First-principles data

At the DFT-PBEsol level, monoclinic Pt6 Sn1 Sr2 [C2/m, no. 12] shows a formation energy of -0.62 eV/atom.